cubic Al3Sn in Pm-3m, cubic by DFT-LDA -> unit cell volume (Z = 1) 73.75 Å³, volume per atom 18.44 Å³
orthorhombic CsVOF3 in Pbam, orthorhombic by PBE+U -> volume of the unit cell 448.6 Å³, number of formula units Z 4
rhombohedral CaPb2Br6 in R-3m, rhombohedral by r2SCAN+rVV10 -> unit cell volume (hexagonal axes, Z = 3) 921.8 Å³
Sb2TeSe2 in Pnma by r2SCAN+rVV10 -> cell volume V 589.0 Å³, number of atoms in the cell 20, volume per atom 29.45 Å³
hexagonal Fr6O2IBr in P-6m2, hexagonal by HSE06 hybrid DFT -> unit cell volume (10 atoms) 432.2 Å³, volume per atom 43.22 Å³
rhombohedral ZnAlAsSe in R3m, rhombohedral by HSE06+D3 -> unit cell volume (hexagonal axes, Z = 3) 265.3 Å³
monoclinic C15H14N2O2 in Pc, monoclinic by r2SCAN+rVV10 -> volume of the unit cell 603.9 Å³, number of formula units Z 2
hexagonal NaTl2 in P6/mmm, hexagonal by r2SCAN meta-GGA -> unit-cell volume (3 atoms) 85.32 Å³, volume per atom 28.44 Å³
triclinic Yb2Pt(BO3)2 in P-1, triclinic by r2SCAN meta-GGA -> unit cell volume (Z = 1) 134.3 Å³
trigonal TiSi2O6 in P-31m, trigonal by WC -> cell volume (Z = 1) 78.10 Å³
hexagonal Ga2TeSe in P-6m2, hexagonal by PET-OMAD-S+D3(BJ) (machine-learned potential) -> conventional cell volume 203.6 Å³, number of formula units Z 2
tetragonal ZnHfN2 in I-42d, tetragonal by DFT-LDA -> volume of the conventional unit cell 206.7 Å³, number of formula units Z 4